With r2SCAN+rVV10, we obtain for the Mössbauer signal from 121Sb nuclei in orthorhombic NdSb2 (Cmce, no. 64) a mean isomer shift δ with respect to InSb of -0.46 mm/s.
Calculations on orthorhombic La2SnO5 (Pnma, no. 62) with r2SCAN yield an average self-force constant of La of 191 N/m, an average self-force constant of Sn of 376 N/m and an average self-force constant of O of 154 N/m.
With r2SCAN, against HSE06's band edges, we obtain for hydrogen at an interstitial site (H_{i}) in tetragonal Mg3Zn3Te4Se2 (P-4m2, no. 115) a donor energy level below the bottom of the conduction band of 1.63 eV, an acceptor level position above Ev of 0.69 eV, an ionization energy of the deepest defect level, measured from the nearer band edge of 0.69 eV and a defect formation energy of interstitial hydrogen in the +1 charge state for EF at the top of the valence band of 1.28 eV.
With r2SCAN, we obtain for hexagonal TmFe4B (P6/mmm, no. 191) a C11 of 278 GPa, a C12 of 91.5 GPa, a C13 of 94.9 GPa, a C33 of 310 GPa and a C44 of 87.7 GPa.
With r2SCAN, we obtain for monoclinic La4NSeS2 (P2/m, no. 10) a minimum lanthanum–nitrogen bond distance d_min of 2.69 angstrom, a minimum lanthanum–sulfur bond distance d_min of 2.86 angstrom and a minimum lanthanum–selenium bond distance d_min of 2.97 angstrom.
Calculations on rhombohedral Ba2LaIr3O12 (R-3m, no. 166) with r2SCAN (remark: metallic, and in good metals electrons carry most of the heat) yield a Pugh's ductility index (B/G) of 2.26, a speed of longitudinal sound waves of 4.81 km/s, a S-wave velocity VS of 2.54 km/s, an average sound velocity of 2.84 km/s, a Debye temperature of 351 K and a glass limit of κ_lat of 0.95 W/(m·K).
Calculations on rhombohedral Na4Sm3TmS8 (R-3m, no. 166) with r2SCAN yield a mh* (ab plane) of 1.1 m₀ and a c-axis hole effective mass of 1.5 m₀.
Calculations on Tl2SnTeSe (P21/m) with HSE06 yield a computed band gap including spin-orbit coupling of 0.00 eV.
With r2SCAN shifted to the HSE06 gap, we obtain for monoclinic Yb2SiS4 (P21/m, no. 11) a refractive index in the long-wavelength limit of 2.43, a high-frequency dielectric constant ε∞ of 5.90, a real part of the complex refractive index at 589 nm of 2.95, a static electronic birefringence of 0.214, a Δn at 589 nm of 0.697 and a threshold energy for direct absorption of 1 per micrometer of 2.03 eV.
With r2SCAN, we obtain for tetragonal MgIrIn5 (P4/mmm, no. 123) a magnetic moment of 0.00 Bohr magnetons per atom.
With r2SCAN with HSE06 band edges, we obtain for antisite magnesium on the tantalum sublattice (Mg_{Ta}) in tetragonal MgTa2O6 (P42/mnm, no. 136) (in the growth environment that most promotes this defect) (remark: further charges may be stable) a formation energy E_f of the defect with charge -2 for a Fermi level at the top of the valence band of 6.22 eV and a formation energy E_f of the defect with charge -3 for a Fermi level at the top of the valence band of 7.17 eV.
Calculations on orthorhombic K2O2 (Cmce, no. 64) with r2SCAN yield a computed band gap Eg of 2.97 eV.
With LDA, we obtain for rhombohedral Au3InSnBi (R3, no. 146) an average DOS within approximately ±0.2 eV of the Fermi level of 0.414 states/eV per atom.
Calculations on monoclinic Sc6SnP2S3 (C2/m, no. 12) with r2SCAN yield a C11 of 187 GPa, a C12 of 40.9 GPa, a C13 of 37.4 GPa, a C22 of 156 GPa, a C23 of 75.9 GPa and a C33 of 162 GPa.
With r2SCAN, we obtain for Ag8SiSe6 (Pmn21) a principal EFG component Vzz at the Si site of 0.71 ×10²¹ V/m² and an EFG asymmetry parameter η at the Si site of 0.50.
With HSE06, we obtain for trigonal CsLaNiBr6 (P312, no. 149) a size of the largest magnetic moment inside any nickel atomic sphere of 1.67 μB.
With r2SCAN, we obtain for orthorhombic TiNiSn (Pnma, no. 62) a Ti 3d partial density of states at the Fermi level per eV per Ti atom of 1.11, a Ni 3d partial density of states at the Fermi level per eV per Ni atom of 0.69, a Sn 5s partial density of states at the Fermi level per eV per Sn atom of 0.008 and a Sn 5p partial density of states at the Fermi level per eV per Sn atom of 0.21.
With r2SCAN, we obtain for orthorhombic Ba3Pt2Ag3 (Cmcm, no. 63) a N(EF) with SOC of 0.27 per eV per atom.
With r2SCAN+rVV10 with HSE06 band edges, we obtain for sulfur-site selenium (Se_{S}) in tungstenite (WS2) (P63/mmc, no. 194) (in the growth environment that most promotes this defect) a formation energy with the Fermi level at midgap of 0.02 eV.
When BAs (cubic, F-43m) is measured, the bulk modulus is 148 GPa. Calculations on wurtzite BAs with r2SCAN yield a frequency-pressure slope of the highest phonon mode of 5.9 cm-1/GPa, a Grüneisen parameter γi of the highest-wavenumber mode of 1.18, a lowest mode Grüneisen parameter γi, excluding modes below 50 cm-1 of -0.1 and an elastic bulk modulus of 141 GPa.
Calculations on NbFeRh2 (P4/mmm) with r2SCAN + SOC yield a Nb orbital magnetic moment (spin quantization axis along c) of -0.010 μB, a Fe orbital magnetic moment (spin quantization axis along c) of 0.052 μB and a niobium orbital moment m_orb for S ∥ a of -0.010 μB.
With r2SCAN+U shifted to the HSE06 gap, we obtain for monoclinic Ca2Ta2VO8 (C2/c, no. 15) a n(589 nm) at 22° from the a axis of 2.12, a refractive index along the b axis at 589 nm of 2.17 and a refractive index n for 589 nm light polarised at 22° to the c axis of 2.21.
With HSE06, we obtain for MnPdTe6 (R-3) a computed band gap Eg of 0.00 eV.
With HSE06, we obtain for a neutral C interstitial in Zr2NbPt9 (P4/mmm) (24-atom cell, from the pure elements) (remark: doubtful: it includes the strain energy of another functional's geometry) a ΔEf of 2.30 eV.